HSE06+BSE gives Cs2NaAlF6 (Fm-3m, cubic) a binding energy Eb of the lowest-energy direct exciton of 1.332 eV, an optical gap (lowest bright exciton) of 8.041 eV and a BSE refractive index at 589 nm of 1.565.
HSE06+BSE gives YTaO4 (P4/nbm) a binding energy Eb of the lowest-energy direct exciton of 0.951 eV and a BSE refractive index at 589 nm of 2.183.
HSE06+BSE gives BaGeAs2O8 (C2/m, monoclinic) ((001)-plane biaxial strain: -1.6%) a binding energy Eb of the lowest-energy direct exciton of 0.744 eV, an optical gap (lowest bright exciton) of 4.377 eV, a reflectance at 589 nm of 9.321 % and an index of refraction at 589 nm of 1.879.
HSE06+BSE gives TlSnGaF6 (P3, trigonal) a binding energy Eb of the lowest-energy direct exciton of 0.891 eV, an optical gap (lowest bright exciton) of 4.592 eV and a BSE refractive index at 589 nm of 1.930.
HSE06+BSE predicts that Sr2LaTaO6 (C2/m) (-3% biaxial strain in the (001) plane, other dimensions held) (remark: doubtful) has a binding energy Eb of the lowest-energy direct exciton of 0.613 eV and a BSE refractive index at 589 nm of 2.144.
HSE06+BSE gives ferroelectric LiNbO3 (R3c) (+0.5% biaxial strain in the (0001) plane) a binding energy Eb of the lowest-energy direct exciton of 0.706 eV, an optical gap (lowest bright exciton) of 4.554 eV and a BSE refractive index at 589 nm of 2.363. As measured, unstrained LiNbO3 (R3c) has a refractive index of 2.15 (at 1300 nm).
G0W0+BSE predicts that C3H12AlN (R3m, rhombohedral) has a binding energy Eb of the lowest-energy direct exciton of 2.006 eV, an optical gap (lowest bright exciton) of 7.267 eV and a BSE refractive index at 589 nm of 1.553.
HSE06+BSE gives LiHF (C2/m, monoclinic) a binding energy Eb of the lowest-energy direct exciton of 1.724 eV, an optical gap (lowest bright exciton) of 7.647 eV and a BSE refractive index at 589 nm of 1.475.
G0W0+BSE gives CI4 (I-42m, tetragonal) a binding energy Eb of the lowest-energy direct exciton of 0.798 eV, a reflectance at 589 nm of 12.01 % and an index of refraction at 589 nm of 2.061.
G0W0+BSE predicts that Li2PbGeCl6 (R3) has a binding energy Eb of the lowest-energy direct exciton of 1.031 eV, an optical gap (lowest bright exciton) of 5.012 eV and a BSE refractive index at 589 nm of 1.938.
HSE06+BSE predicts that Mg6TiO8 (Fm-3m, cubic) (under uniaxial strain of +2% in the [001] direction) has a binding energy Eb of the lowest-energy direct exciton of 1.883 eV, an optical gap (lowest bright exciton) of 3.818 eV and a BSE refractive index at 589 nm of 1.901.
HSE06+BSE gives scheelite-type CaMoO4 (I41/a, tetragonal) (at 6 GPa) a binding energy Eb of the lowest-energy direct exciton of 1.260 eV, an optical gap (lowest bright exciton) of 4.016 eV and a BSE refractive index at 589 nm of 2.121. Experimentally, CaMoO4 (powellite, I41/a) at ambient pressure has a refractive index of 2.
HSE06+BSE gives In2ZrBr6 (R-3) a binding energy Eb of the lowest-energy direct exciton of 0.597 eV and an optical gap (lowest bright exciton) of 2.462 eV.
HSE06+BSE predicts that Ba2CaF6 (Immm, orthorhombic) (using the Ba2PbF6 cell parameters) has a binding energy Eb of the lowest-energy direct exciton of 1.216 eV, an optical gap (lowest bright exciton) of 7.187 eV and a BSE refractive index at 589 nm of 1.540.
HSE06+BSE gives BaMgS2O8 (R-3) (+2.4% biaxial strain in the (10-10) plane, other dimensions held) a binding energy Eb of the lowest-energy direct exciton of 1.157 eV and a BSE refractive index at 589 nm of 1.695.
HSE06+BSE gives TiGeO4 (C2/m) (C2/m order with 75% unlike pairs) a binding energy Eb of the lowest-energy direct exciton of 0.813 eV, an optical gap (lowest bright exciton) of 3.879 eV, a strong-absorption onset (α = 10 μm⁻¹) of 3.865 eV, a reflectance at 589 nm of 14.28 % and an index of refraction at 589 nm of 2.215.
HSE06+BSE predicts that BeO (Fm-3m, cubic) has a binding energy Eb of the lowest-energy direct exciton of 0.750 eV, an optical gap (lowest bright exciton) of 9.754 eV and a BSE refractive index at 589 nm of 1.947. Measurements on BeO (hexagonal, P63mc) find a refractive index of 1.719 (293 K). Measurements on BeO (wurtzite, P63mc) find an exciton binding energy of 175 meV.
HSE06+BSE gives Na2BaSrB2O6 (Cm, monoclinic) a binding energy Eb of the lowest-energy direct exciton of 0.744 eV and a BSE refractive index at 589 nm of 1.783.
HSE06+BSE predicts that CsK3Cl4 (Cmmm, orthorhombic) ((010)-plane biaxial strain: +3%) has a binding energy Eb of the lowest-energy direct exciton of 1.186 eV, an optical gap (lowest bright exciton) of 4.863 eV and a BSE refractive index at 589 nm of 1.686.
HSE06+BSE gives FrKLuAgCl6 (F-43m, cubic) (remark: doubtful) a binding energy Eb of the lowest-energy direct exciton of 1.883 eV.
G0W0+BSE gives CaO2 (C2/c, monoclinic) ((001)-plane biaxial strain: -4.5%) a binding energy Eb of the lowest-energy direct exciton of 1.601 eV, an optical gap (lowest bright exciton) of 4.609 eV and a BSE refractive index at 589 nm of 1.851. In the lab, unstrained CaO2 (tetragonal, I4/mmm) shows a refractive index of 1.895 (at 589 nm).
HSE06+BSE gives RbSrSbCl6 (P312) (on the lattice of RbCaSbCl6) a binding energy Eb of the lowest-energy direct exciton of 1.234 eV, an optical gap (lowest bright exciton) of 3.212 eV and a BSE refractive index at 589 nm of 1.998.
HSE06+BSE gives SnB2O3Cl2 (P31m, trigonal) a binding energy Eb of the lowest-energy direct exciton of 0.631 eV and a BSE refractive index at 589 nm of 2.345.
HSE06+BSE predicts that ZnGaF5 (Immm) has a binding energy Eb of the lowest-energy direct exciton of 1.688 eV and a BSE refractive index at 589 nm of 1.498.
G0W0+BSE predicts that Ba3V2O8 (R-3m) (+2% biaxial strain in the (0001) plane) has a binding energy Eb of the lowest-energy direct exciton of 1.983 eV, an optical gap (lowest bright exciton) of 4.480 eV and a BSE refractive index at 589 nm of 1.920.
G0W0+BSE gives ZrGeO4 (P4/nbm, tetragonal) a binding energy Eb of the lowest-energy direct exciton of 0.611 eV, an optical gap (lowest bright exciton) of 4.966 eV and a BSE refractive index at 589 nm of 2.213.
HSE06+BSE gives KMgAsCl6 (P312, trigonal) (using the KMgSbCl6 cell parameters) a binding energy Eb of the lowest-energy direct exciton of 1.193 eV, an optical gap (lowest bright exciton) of 3.292 eV and a BSE refractive index at 589 nm of 2.078.
HSE06+BSE predicts that C8H2I4O4 (C2/m, monoclinic) has a binding energy Eb of the lowest-energy direct exciton of 1.189 eV.
HSE06+BSE gives C2H4N2O2 (P21/c) (at 3 GPa) a binding energy Eb of the lowest-energy direct exciton of 1.472 eV and a BSE refractive index at 589 nm of 1.874.
HSE06+BSE gives SO2 (P21, monoclinic) (at 1.5 GPa) a binding energy Eb of the lowest-energy direct exciton of 3.159 eV and an optical gap (lowest bright exciton) of 1.604 eV.
HSE06+BSE predicts that Cs2MgCl4 (I4/mmm, tetragonal) has a binding energy Eb of the lowest-energy direct exciton of 0.930 eV, an optical gap (lowest bright exciton) of 5.410 eV and a BSE refractive index at 589 nm of 1.793.
HSE06+BSE predicts that Na2CaGeCl6 (R3) has a binding energy Eb of the lowest-energy direct exciton of 0.881 eV, an optical gap (lowest bright exciton) of 4.220 eV and a BSE refractive index at 589 nm of 2.009.